We ran PBEsol, quasi-harmonic to first order, at constant pressure, with the electrons' part, if any on 211 MAX phase chromium aluminum carbide (Cr2AlC) and found that its heat capacity at constant pressure at 300 K by PBEsol is 78.8 J/(mol K). In experiments on it, the heat capacity is 84 J/(mol K) (ceramic, 298 K).